First-principles data

When AlGa3N2As2 (Pm) (-2% biaxial strain in the (001) plane) is calculated with hybrid DFT (HSE06), the density of states within about 0.2 eV of the Fermi level is 0.014 states/eV per atom.

We ran DFT (r2SCAN) on Ga3CuP2Te2 (P-4m2) and found that its bulk modulus is 69 GPa.